First-principles data

Calculations on Ca2OPo in P4/nmm with PBEsol yield a volume of the conventional unit cell (8 atoms) of 186.1 Å³ and a volume per atom of 23.27 Å³.
Calculations on Ge8SiSn3 in P3m1 with PBEsol yield a volume of the conventional unit cell of 304.3 Å³, a number of formula units Z of 1 and a volume per atom of 25.36 Å³.
Calculations on FeGe4Pt3Y2 in P-4m2 with r2SCAN yield a volume of the conventional unit cell of 181.2 Å³ and a number of atoms in the cell of 10.
Calculations on BrCsO4 in I41/amd with SevenNet-l3i5 (machine-learned potential) yield a volume of the conventional unit cell of 528.3 Å³ and a number of formula units Z of 4.
With rev-vdW-DF2, we obtain for FeTe2Zn in P-4m2 a volume of the conventional unit cell (Z = 1) of 99.43 Å³.
With r2SCAN, we obtain for Ca3Ni3Au2 in R-3m a volume of the conventional unit cell (hexagonal axes, 24 atoms) of 453.4 Å³.
Calculations on Al2Co in P4/mmm with PBEsol yield a volume of the conventional unit cell of 43.68 Å³, a number of formula units Z of 1 and a volume per atom of 14.56 Å³.
Calculations on Hg4S2SeTe in I-42m with PET-MAD-S 1.6 (machine-learned potential) yield a volume of the conventional unit cell of 467.8 Å³ and a number of atoms in the cell of 16.
Calculations on rubidium hexafluorotitanate(IV) (Rb2TiF6) in P-3m1 with LDA+U yield a volume of the conventional unit cell (9 atoms) of 130.8 Å³.
With PBE, we obtain for Si5Th3 in P-62m a volume of the conventional unit cell (8 atoms) of 173.0 Å³ and a volume per atom of 21.63 Å³.
Calculations on FeNi in Pm-3m with PBE yield a volume of the conventional unit cell (2 atoms) of 23.20 Å³ and a volume per atom of 11.60 Å³.
Calculations on MnS8Ti4 in P-3m1 with r2SCAN+rVV10 yield a volume of the conventional unit cell (Z = 1) of 238.2 Å³.
Calculations on CuPtSr in P-6m2 with vdW-DF-C09 yield a volume of the conventional unit cell of 65.56 Å³ and a number of atoms in the cell of 3.
Calculations on C2GaSiZr4 in P-6m2 with SG4 yield a volume of the conventional unit cell (8 atoms) of 129.4 Å³.
Calculations on Sb3P in P-1 with HSE06+D3(BJ) yield a volume of the conventional unit cell of 206.3 Å³ and a number of atoms in the cell of 8.
With LDA, we obtain for AlAs4Ga4Sb in R3m a volume of the conventional unit cell (hexagonal axes) of 700.7 Å³ and a number of formula units Z of 3.
Calculations on SbSc2Se in P4/mmm with r2SCAN yield a volume of the conventional unit cell (4 atoms) of 92.28 Å³.
With r2SCAN, we obtain for Ag2B2S3Se in C2 a volume of the conventional unit cell (16 atoms) of 268.6 Å³ and a volume per atom of 16.79 Å³.
Calculations on tristrontium tellurate (Sr3TeO6) in R-3 with r2SCAN yield a volume of the conventional unit cell (hexagonal axes) of 450.0 Å³ and a number of atoms in the cell of 30.
With r2SCAN, we obtain for LaSi3Ta in P63/mmc a volume of the conventional unit cell of 193.9 Å³ and a number of atoms in the cell of 10.
Calculations on CuAu-ordered GaAs0.5P0.5 in P-4m2 with PBE+D3(BJ) yield a volume of the conventional unit cell (4 atoms) of 87.47 Å³ and a volume per atom of 21.87 Å³.
Calculations on O3Sr2Zn in Cmc21 with r2SCAN yield a volume of the conventional unit cell (24 atoms) of 410.6 Å³.
Calculations on CaMgO8STe in P3m1 with vdW-DF3-opt1 yield a volume of the conventional unit cell (Z = 1) of 166.3 Å³ and a volume per atom of 13.86 Å³.
With r2SCAN, we obtain for BaCa3Ge10H6La6Mg6Sc4 in P4mm a volume of the conventional unit cell of 764.6 Å³, a number of formula units Z of 1 and a volume per atom of 21.24 Å³.